{"compound": "SnSi2", "space_group": "Cm", "method": "GFN1-xTB (tight binding)", "unit cell volume [Å³]": 594.2, "number of atoms in the cell": 24}
{"compound": "Al₂NP", "space_group": "R3m", "method": "r²SCAN", "unit cell volume (hexagonal axes, 12 atoms) [Å³]": 180.7}
{"compound": "Al₁₂Si", "space_group": "Im3̄", "method": "r²SCAN", "unit-cell volume [Å³]": 429.7, "number of formula units Z": 2, "volume per atom [Å³]": 16.53}
{"compound": "cubic BaO₃Ti", "space_group": "Pm3̄m", "method": "PW91", "unit-cell volume (Z = 1) [Å³]": 65.11}
{"compound": "Hf₂OsTi", "space_group": "P4/mmm", "method": "BEEF-vdW", "unit-cell volume [Å³]": 74.40, "number of formula units Z": 1}
{"compound": "CaCl₂IK", "space_group": "Cmcm", "method": "r2SCAN+rVV10", "cell volume V (20 atoms) [Å³]": 625.4}
{"compound": "MgSe", "space_group": "P4₂/mnm", "method": "GAM", "unit cell volume [Å³]": 229.3, "number of atoms in the cell": 8}
{"compound": "Cs₄K₄SeTe₃", "space_group": "I4mm", "method": "PET-OMat-S (machine-learned potential)", "conventional cell volume [Å³]": 1131, "number of formula units Z": 2}
{"compound": "MnO₆Ti₂Zn", "space_group": "R3", "method": "PBE", "volume of the conventional unit cell (hexagonal axes) [Å³]": 324.6, "number of formula units Z": 3}
{"compound": "Cu₅Li₃PtSn₃", "space_group": "Cmc2₁", "method": "r²SCAN", "unit cell volume [Å³]": 734.4, "number of formula units Z": 4}
{"compound": "Ta7Mo", "space_group": "P4/mmm", "method": "EAM (force field)", "conventional cell volume [Å³]": 141.1, "number of formula units Z": 1}
{"compound": "HfO₅Sn₃", "space_group": "P2₁/c", "method": "r2SCAN+rVV10", "volume of the conventional unit cell [Å³]": 1097, "number of atoms in the cell": 72}
{"compound": "CaGe₂O₅", "space_group": "Pbca", "method": "r²SCAN", "cell volume [Å³]": 698.9, "number of formula units Z": 8, "volume per atom [Å³]": 10.92}
{"compound": "AlLu₃", "space_group": "Pm3̄m", "method": "r²SCAN", "cell volume (4 atoms) [Å³]": 99.24}
{"compound": "ZrSi5Ge6", "space_group": "Cm", "method": "SevenNet-l3i5 (machine-learned potential)", "volume of the unit cell (Z = 2) [Å³]": 519.4}
{"compound": "Ti2PtPdSi2", "space_group": "Pmn21", "method": "r²SCAN", "conventional cell volume (Z = 2) [Å³]": 176.9, "volume per atom [Å³]": 14.74}
{"compound": "Cl₅CrTl₃", "space_group": "I4/mcm", "method": "r2SCAN+U+rVV10", "volume of the unit cell (Z = 4) [Å³]": 995.0, "volume per atom [Å³]": 27.64}
{"compound": "AlAs₂In₂Sb", "space_group": "Cm", "method": "r²SCAN", "volume of the unit cell [Å³]": 341.8, "number of formula units Z": 2}
{"compound": "CaHg₄S₃Te₂", "space_group": "R3m", "method": "HSE06", "cell volume (hexagonal axes) [Å³]": 922.3, "number of formula units Z": 3, "volume per atom [Å³]": 30.74}
{"compound": "Sc2CaSnO6", "space_group": "R3", "method": "LDA", "volume of the conventional unit cell (hexagonal axes, Z = 3) [Å³]": 362.3}
{"compound": "Al₁₂CdMg₁₆", "space_group": "I4̄3m", "method": "r²SCAN", "volume of the unit cell (Z = 2) [Å³]": 1149}
{"compound": "AlAs₂Ga₃N₂", "space_group": "P3m1", "method": "r²SCAN", "unit cell volume [Å³]": 133.5, "number of formula units Z": 1, "volume per atom [Å³]": 16.68}
{"compound": "AuCuIn₈Ni₂", "space_group": "P422", "method": "PBEsol", "unit cell volume [Å³]": 229.8, "number of formula units Z": 1}
{"compound": "ZrTiSi", "space_group": "P4/nmm", "method": "r²SCAN", "unit cell volume (6 atoms) [Å³]": 107.4, "volume per atom [Å³]": 17.90}
{"compound": "BiLaO₆Ti₂", "space_group": "I4mm", "method": "PET-OMat-S (machine-learned potential)", "unit-cell volume (Z = 2) [Å³]": 319.1}
{"compound": "GePdPt", "space_group": "I4̄m2", "method": "PBEsol", "unit cell volume (Z = 2) [Å³]": 97.49}
{"compound": "AsSeZr", "space_group": "Immm", "method": "r2SCAN+SOC", "cell volume [Å³]": 247.8, "number of formula units Z": 4, "volume per atom [Å³]": 20.65}
{"compound": "Au₄Rh₄Zr", "space_group": "I4/mmm", "method": "PET-OMat-S (machine-learned potential)", "cell volume (18 atoms) [Å³]": 293.8}
{"compound": "PbFCl-type FSY", "method": "HSE06", "conventional cell volume [Å³]": 96.85, "number of atoms in the cell": 6}
{"compound": "AlCu₄In₃La₃", "space_group": "R3m", "method": "PBEsol", "conventional cell volume (hexagonal axes, 33 atoms) [Å³]": 718.2}
{"compound": "B₁₀Rh₁₄Sr₅", "space_group": "Fmmm", "method": "r²SCAN", "unit-cell volume [Å³]": 1597, "number of atoms in the cell": 116}
{"compound": "As₂S₃Sb₂Se₃", "space_group": "R3m", "method": "LDA", "volume of the conventional unit cell (hexagonal axes) [Å³]": 664.9, "number of formula units Z": 3}